Computed values

With DFT-r2SCAN, we obtain for LiTa3O8 (space group C2/c, No. 15) a net magnetic moment of 0.00 μB/atom. Calculations on C8H6CdClN3O3S (space group P21) with r²SCAN+rVV10 yield a mean Bader charge (Cl) of -0.66 e. Calculations on ZrFePt2 (space group P4/mmm, No. 123) with r²SCAN with spin–orbit coupling yield a magnetic anisotropy constant of 1.66 MJ/m³, a magnetic anisotropy energy of 0.65 meV per magnetic atom, a magnetic anisotropy field of 11 T, a magnetic hardness parameter of 3.80, a bound on the energy product of 29 kJ/m³ and a spin magnetisation of 0.38 T. With r²SCAN+U shifted to the HSE06 gap, we obtain for Ba3Ti2VO9 (space group C2/m, No. 12) a computed onset above band gap of 1.15 eV, an onset of direct absorption at 10 per μm of 3.70 eV, a direct absorption at 589 nm of 0.00 per μm and an efficiency of an ideal solar cell 0.5 μm thick by direct absorption of 1.2 %.